Formula  Space group  Functional  Remark  Result
monoclinic RbBi₃O₅  Pc  DFT (PBEsol)  -  unit cell volume (Z = 2) 339.5 Å³; volume per atom 18.86 Å³
tetragonal Zn₂Sn₅P₈  P4̄2m  r2SCAN meta-GGA  -  unit cell volume 358.6 Å³; number of atoms in the cell 15; volume per atom 23.91 Å³
tetragonal Rb₂HfIBr₅  I4mm  PET-OMat-S (machine-learned potential)  -  unit cell volume (18 atoms) 695.7 Å³
In2PAs  P3m1  GFN1-xTB (tight binding)  -  unit cell volume 327.3 Å³; number of atoms in the cell 12
tetragonal RuIn₃  P4₂/mnm  DFT (PBEsol)  -  unit cell volume (16 atoms) 353.0 Å³; volume per atom 22.06 Å³
rhombohedral InSbTe₂  R3̄m  r2SCAN+rVV10  -  unit cell volume (hexagonal axes, 12 atoms) 376.1 Å³; volume per atom 31.34 Å³
MoW3N8  P-6m2  r2SCAN meta-GGA  -  unit cell volume 114.0 Å³; number of atoms in the cell 12; volume per atom 9.502 Å³
orthorhombic RbPSe₃  Immm  HSE06 hybrid DFT  -  unit cell volume (Z = 4) 669.4 Å³; volume per atom 33.47 Å³
tetragonal BaZnSbF  P4/nmm  PET-MAD-S 1.6+D3(BJ) (machine-learned potential)  -  unit cell volume (Z = 2) 188.7 Å³
cubic mercury indium selenide  Fd3̄m  r2SCAN+rVV10  -  unit cell volume 1486 Å³; number of formula units Z 8
rhombohedral rubidium bromide  R3m  HSE06 hybrid DFT  -  unit cell volume (hexagonal axes, Z = 6) 509.4 Å³
Magnéli phase tetravanadium heptoxide  -  DFT (PBEsol)  -  unit cell volume 216.7 Å³; number of formula units Z 2
trigonal VReCl₆  P312  HSE06 hybrid DFT  -  unit cell volume (8 atoms) 223.0 Å³; volume per atom 27.88 Å³
Mn3Au11  C2/m  r2SCAN meta-GGA  -  unit cell volume (28 atoms) 476.6 Å³; volume per atom 17.02 Å³
cubic V₆AlSb  Pm3̄  DFT (PBE)  -  unit cell volume 116.4 Å³; number of formula units Z 1
tetragonal MnFe₂Al₃  P4/mmm  PET-OMat-S (machine-learned potential)  -  unit cell volume (6 atoms) 73.11 Å³
tetragonal Co₄PdS₅  I4̄  DFT (PBEsol)  -  unit cell volume 291.4 Å³; number of formula units Z 2
zinc-blende GaP  F-43m  CHGNet 0.3.0 (machine-learned potential)  -  unit cell volume (8 atoms) 166.6 Å³
orthorhombic TaWAs₂  Imm2  PET-OMAD-S (machine-learned potential)  -  unit cell volume 131.6 Å³; number of formula units Z 2
C32H16Cl2GeN8  P-1  r2SCAN+rVV10  -  unit cell volume 623.0 Å³; number of formula units Z 1
tetragonal MgSc₃Pt₂  P4/mmm  SevenNet-0 (machine-learned potential)  doubtful: it relaxed to a cell whose proportions differ from the given one's by over 8%  unit cell volume 120.2 Å³; number of atoms in the cell 6
HfRuCoSi  F-43m  DFT-LDA  -  unit cell volume 213.4 Å³; number of formula units Z 4
Mn2AlGa5  C222  SevenNet-0 (machine-learned potential)  -  unit cell volume 240.4 Å³; number of formula units Z 2
K4Mo3O7(O2)4·2H2O  P-1  r2SCAN meta-GGA  -  unit cell volume 775.0 Å³; number of atoms in the cell 56
rhombohedral Sc₈GeSe₄S₃  R3̄m  r2SCAN meta-GGA  -  unit cell volume (hexagonal axes) 934.1 Å³; number of formula units Z 3
monoclinic SnPbSi₂CGe₃  Pm  r2SCAN meta-GGA  -  unit cell volume 177.5 Å³; number of atoms in the cell 8; volume per atom 22.19 Å³
RbRhUSe3  Cmcm  r2SCAN+rVV10  -  unit cell volume (Z = 4) 625.2 Å³
monoclinic ordered AlP₀.₈₇₅Sb₀.₁₂₅  Cm  SevenNet-0 (machine-learned potential)  -  unit cell volume (32 atoms) 693.5 Å³
rhombohedral Sr₂AgO₂I  R3̄m  SCAN  -  unit cell volume (hexagonal axes) 445.7 Å³; number of atoms in the cell 18
B1 scandium nitride  -  PBE+D3(BJ)  -  unit cell volume 89.39 Å³; number of formula units Z 4; volume per atom 11.17 Å³
hexagonal AlB₂N₃  P6̄m2  PBEsol+D3(BJ)  -  unit cell volume 120.6 Å³; number of atoms in the cell 12
Ni2In-type magnesium stannide  -  PET-OMAD-S (machine-learned potential)  -  unit cell volume (6 atoms) 134.5 Å³